Computed values

Y₃AlO [Cmcm] by r2SCAN meta-GGA → E above hull 36 meV per atom, E_coh per atom 5.21 eV per atom, mass density 4.75 g/cm^3
HfSTe [P-6m2] by r²SCAN+rVV10 → lowest optical-branch frequency at the BZ center (negative for an imaginary mode) 19.38 cm-1
RbK₂MnS₄ [I-42m] by r²SCAN+rVV10 → effective hole mass parallel to the ab plane 7.2 mₑ, m_h* (∥ c) 18 mₑ
CaZn3 [Pnma] by r2SCAN meta-GGA → mean Bader charge on calcium atoms 1.35 e, mean Bader charge on zinc atoms -0.45 e
Mn₂Pd₆Cu (110) surface [P4₂/mnm] by r²SCAN+rVV10 → work function Φ 4.81 eV
Ca2YAg3 [P4/mmm] by r2SCAN meta-GGA → bulk modulus B 48 GPa
lanthanum monosilicide [Cmcm] by r2SCAN meta-GGA (remark: the magnetic order is undecided) → maximum atomic magnetic moment μ_max 0.07 Bohr magnetons, μ_0M_s 0.03 T, absolute DOS spin polarization at E_F 19 %
Na₃AuTe₂ [R-3c] by r²SCAN+rVV10 → mean Bader basin volume V_Bader of Na 10.7 Å^3, mean Bader basin volume V_Bader of Au 39.6 Å^3, mean Bader basin volume V_Bader of Te 55.4 Å^3
Ba₃Hf₂O₇ [I4/mmm], electrons in the conduction band by HSE06+SOC → highest power factor normalised by the relaxation time at 300 K 11 ×10¹⁰ W/(m K² s), highest power factor normalised by the relaxation time at 600 K 29 ×10¹⁰ W/(m K² s), highest power factor normalised by the relaxation time at 900 K 48 ×10¹⁰ W/(m K² s)
Ba₅P₂O₂ [Ima2] by r²SCAN+SOC → S (undoped, τ ∝ 1/DOS, 900 K) -796 uV/K
KLaTe₂ [R-3m] by r²SCAN+rVV10 → one-dimensional rms displacement of K atoms at 298 K 0.144 Å, one-dimensional rms displacement of La atoms at 298 K 0.109 Å, one-dimensional rms displacement of Te atoms at 298 K 0.114 Å
MnAuZn [P-62m] by r²SCAN+SOC → magnetocrystalline anisotropy constant -5.63 MJ/m³, E_MAE -1.7 meV per magnetic atom, spin contribution to the magnetization 0.99 T
KNa₂CuO₂ [I4mm] by r2SCAN meta-GGA → high-frequency edge of the phonon DOS 712 cm-1, maximum ω_LO(Γ) 712 cm-1, mean phonon frequency 232 cm-1, Debye temperature from the mean phonon frequency 445 K, largest gap in the phonon spectrum 188 cm-1, zero-point energy 43.1 meV per atom
TaPtAl [F-43m] by r2SCAN meta-GGA → V/N 18.3 Å^3/atom
K₂MnBr₄ [P2₁/m] by r²SCAN+U+rVV10 → E_form -1.65 eV per atom
AgGaTeSe [I2₁2₁2₁] by r2SCAN meta-GGA → NLO coefficient d_powder 69.7 pm/V, maximum SHG coefficient d for parallel pump and harmonic polarizations 95.2 pm/V, nonlinear optical Miller delta δ_M 0.146 pm/V